According to Eliashberg theory (on r2SCAN's linear response, with PBEsol's spin-orbit correction), Pd2PtCu (space group Cmmm) has a r2SCAN electronic specific heat coefficient γ, including any spin-orbit correction of 11.07 mJ/(mol K²), an anisotropic Eliashberg Tc with the r2SCAN functional (incl. SOC correction, if any) of 0.0 K, an electron-phonon coupling strength from r²SCAN with any correction for spin-orbit interaction of 0.27, a Tc from the isotropic Eliashberg equations using r2SCAN with any SOC correction applied of 0.0 K, a λep⟨(ħω)²⟩ of 67.8 meV² and an Allen-Dynes logarithmic average frequency ωln (r2SCAN, any SOC correction included) of 13.8 meV.
At the r2SCAN with HSE06 band edges level, interstitial Li in CaCN2 (space group R-3m) (in the growth that favours it most) (remark: further charges may be stable) shows a defect formation energy at mid-gap of 0.08 eV.
According to r2SCAN with HSE06 band edges, the a-Al2O3–crystalline IrZn interface, with 4.5 interfacial O atoms per nm² (remark: a learned potential made the glass; doubtful) has a hole injection barrier of 2.931 eV.
According to r2SCAN+rVV10, AgTe2Se3 (space group I4/mmm) has a ρλ product along the least favorable axis of 38.6 ×10⁻¹⁶ Ω m².
According to DFT (r2SCAN), Sr2Cu2SeSF2 (space group P4mm) has a first-neighbor distance r(Cu–S) of 2.39 angstrom, a first-neighbor distance r(Sr–F) of 2.46 angstrom and a first-neighbor distance r(Cu–Se) of 2.53 angstrom.
At the DFT (r2SCAN) level, intermetallic ScInSn2 (space group P4/mmm) shows a real part ε1 of the complex permittivity for 633 nm light of -15 and an imaginary permittivity ε″ at 633 nm of 25.
According to r2SCAN shifted to the HSE06 gap with spin–orbit coupling, Zn3AsAt3 (space group Pm) has a calculated E_onset − Eg of 0.07 eV, an absorption threshold for vertical transitions at α = 10 μm⁻¹ of 2.67 eV, a linear absorption coefficient (direct transitions, 589 nm) of 5.1 per μm and an ideal solar cell efficiency η (thickness L = 0.5 μm, direct absorption) of 29.4 %.
According to r2SCAN+rVV10, the (100) surface of OsSbTe (space group P21/c) has a surface energy per unit area of 1.35 J/m^2.
According to hybrid DFT (HSE06), the manganese cadmium selenide MnCdSe2 (space group R-3m) (in the unit cell of MnHgSe2) has a magnetic moment per atom of 0.79 μB/atom.
At the DFT (r2SCAN) level, intermetallic YAuAl (space group Pnma) shows a shear modulus G of 50.8 GPa, a Young's modulus (Y) of 131 GPa, a Poisson ratio (ν) of 0.29, a ρ of 8.35 g/cc, a bulk modulus (K) of 101 GPa and an elastic anisotropy index Aᵁ of 0.21.
According to DFT (r2SCAN), the 189Os nuclear gamma resonance (NGR) spectrum of K2Os3O5Cl7 (space group C2/c) has a mean IS (rel. to Ir-189 source) of 0.15 mm/s.
At the DFT (r2SCAN) level, intermetallic MoCr4Ga (space group F-43m) shows a reflectance at 450 nm of 62 %, a reflectance at 550 nm of 64 %, a reflectance at 633 nm of 60 % and a reflectance at 650 nm of 62 %.
According to DFT (r2SCAN), the scandium platinum silicide ScPt2Si (space group Cmcm) has a D(EF) with spin-orbit interaction of 0.25 per eV per atom and a cohesive energy per atom with spin-orbit coupling (SOC) of 5.93 eV/atom.
According to DFT (r2SCAN), NaPb3 (space group Pm-3m) has a reflectance at 450 nm of 79 %, a reflectance at 550 nm of 84 %, a reflectance at 633 nm of 85 % and a reflectance at 650 nm of 85 %.
At the DFT (r2SCAN) level, intermetallic YPt4In6 (space group I-42m) shows a mean Bader effective charge QB of Y of 1.79 e, a mean Bader effective charge QB of Pt of -1.27 e and a mean Bader effective charge QB of In of 0.55 e.
According to DFT (r2SCAN), Chevrel-phase YMo6S8 has a phonon contribution to the Helmholtz free energy (T = 50 K) of 45 meV/atom, a phonon contribution to the Helmholtz free energy (T = 100 K) of 42 meV/atom, a phonon contribution to the Helmholtz free energy (T = 200 K) of 29 meV/atom, a phonon contribution to the Helmholtz free energy (T = 298 K) of 7 meV/atom, a phonon contribution to the Helmholtz free energy (T = 600 K) of -102 meV/atom and a phonon contribution to the Helmholtz free energy (T = 1000 K) of -304 meV/atom.
According to DFT (r2SCAN), intermetallic La3Cu2Sn3 (space group Cmcm) has an electric field gradient (EFG) Vzz at copper nuclei of 0.85 ×10²¹ V/m², a copper electric field gradient (EFG) asymmetry parameter of 0.67, a magnitude of CQ(Cu) of 4.50 MHz and a highest-frequency Cu NQR line of 2.41 MHz.
At the r2SCAN+U level, the silver uranium fluoride AgUF6 (space group P4_2/mcm) (remark: the magnetic order is undecided) shows a magnetic moment per atom of 0.00 μB/atom.
At the r2SCAN+U+rVV10 level, WBr2Cl2 (space group C2/m) shows a volume per atom of 26.9 A^3/atom.
At the DFT (r2SCAN) level, intermetallic Mg6CoGa2 (space group Imm2) shows an average Bader volume per Mg atom of 7.4 Å³, an average Bader volume per Co atom of 43.3 Å³ and an average Bader volume per Ga atom of 39.8 Å³.
At the r2SCAN+U level, the nickel niobium oxide NiNbO4 (space group P2/c) shows an energy above the ground-state hull of 109 meV/atom and a ρ of 5.75 g/cc.
According to DFT (r2SCAN), ScAgZn11 (space group C2/m) has a Sc-3d N(EF) per eV per Sc atom of 0.96, an Ag-4d N(EF) per eV per Ag atom of 0.038 and a Zn-3d N(EF) per eV per Zn atom of 0.006.
At the r2SCAN+rVV10 level, the rubidium tin telluride RbSnTe2 (space group I4/mcm) shows an enthalpy of formation of -0.67 eV/atom.
According to r2SCAN with spin–orbit coupling, mobile electrons in orthorhombic perovskite NaMgH3 has a peak relaxation-time-normalized power factor at 300 K of 13 ×10¹⁰ W/(m K² s), a peak relaxation-time-normalized power factor at 600 K of 44 ×10¹⁰ W/(m K² s) and a peak relaxation-time-normalized power factor at 900 K of 79 ×10¹⁰ W/(m K² s).